First-principles data

CuInSeS (R3m) by r²SCAN => energy above hull 79 meV/atom, cohesive energy 3.46 eV/atom, states at Fermi level 0.16 per eV per atom, unenhanced Sommerfeld coefficient 1.52 mJ/(mol K²), density 5.22 g/cm³
TaVRh2 (P4/mmm) by r²SCAN => energy above hull 58 meV/atom, cohesive energy 6.35 eV/atom, states at Fermi level 0.53 per eV per atom, unenhanced Sommerfeld coefficient 5.04 mJ/(mol K²), density 12.46 g/cm³, formation energy with spin-orbit coupling -0.468 eV/atom
BaAg2ZnSn (Imm2) by r²SCAN => energy above hull 62 meV/atom, cohesive energy 2.82 eV/atom, states at Fermi level 0.32 per eV per atom, unenhanced Sommerfeld coefficient 3.80 mJ/(mol K²), density 7.17 g/cm³, formation energy with spin-orbit coupling -0.319 eV/atom
MgHf3P4 (P2/c) by r²SCAN => energy above hull 25 meV/atom, cohesive energy 5.52 eV/atom, states at Fermi level 0.32 per eV per atom, unenhanced Sommerfeld coefficient 6.08 mJ/(mol K²), density 7.84 g/cm³, formation energy with spin-orbit coupling -1.229 eV/atom
Sc2RuAu (P4/mmm) by r²SCAN => energy above hull 0.0 meV/atom, cohesive energy 5.24 eV/atom, states at Fermi level 0.51 per eV per atom, unenhanced Sommerfeld coefficient 4.80 mJ/(mol K²), density 9.06 g/cm³, formation energy with spin-orbit coupling -0.811 eV/atom
Ba2Ag7Zn (P-4m2) by r²SCAN => energy above hull 51 meV/atom, cohesive energy 2.72 eV/atom, states at Fermi level 0.35 per eV per atom, unenhanced Sommerfeld coefficient 8.3 mJ/(mol K²), density 7.36 g/cm³
ScRh6Al5 (Cmmm) by r²SCAN => energy above hull 5 meV/atom, cohesive energy 5.71 eV/atom, states at Fermi level 0.23 per eV per atom, unenhanced Sommerfeld coefficient 6.6 mJ/(mol K²), density 8.04 g/cm³
Ni4AuAl5 (P4/mmm) by r²SCAN => energy above hull 30 meV/atom, cohesive energy 4.59 eV/atom, states at Fermi level 0.34 per eV per atom, unenhanced Sommerfeld coefficient 7.9 mJ/(mol K²), density 7.47 g/cm³, formation energy with spin-orbit coupling -0.597 eV/atom
Mn2FeSi (F-43m) by r²SCAN => energy above hull 53 meV/atom, cohesive energy 4.17 eV/atom, states at Fermi level 0.39 per eV per atom, unenhanced Sommerfeld coefficient 3.68 mJ/(mol K²), density 7.13 g/cm³
Fe2CoRh (P4/mmm) by r²SCAN => energy above hull 11 meV/atom, cohesive energy 5.09 eV/atom, states at Fermi level 0.65 per eV per atom, unenhanced Sommerfeld coefficient 6.12 mJ/(mol K²), density 9.14 g/cm³
Ba2ZnSn (P21/m) by r²SCAN => energy above hull 86 meV/atom, cohesive energy 2.74 eV/atom, states at Fermi level 0.16 per eV per atom, unenhanced Sommerfeld coefficient 1.48 mJ/(mol K²), density 4.97 g/cm³, formation energy with spin-orbit coupling -0.541 eV/atom
Hf3Zr2Rh3 (Immm) by r²SCAN => energy above hull 45 meV/atom, cohesive energy 6.51 eV/atom, states at Fermi level 0.57 per eV per atom, unenhanced Sommerfeld coefficient 10.72 mJ/(mol K²), density 11.6 g/cm³, formation energy with spin-orbit coupling -0.672 eV/atom